Q: What does r2SCAN+rVV10 give for strontium arsenide (Sr5As3) (P63/mcm)?
A: The energy above hull is 0.0 meV/atom, the cohesive energy is 3.66 eV/atom and the density is 4.39 g/cm³.